Calculated properties

DFT-r2SCAN gives Sn$_{3}$Zr$_{5}$B (P6$_{3}$/mcm) a thermal pressure at 300 K (a) of 2.7 MPa/K, a thermal pressure at 300 K (b) of 2.7 MPa/K and a thermal pressure at 300 K (c) of 2.8 MPa/K.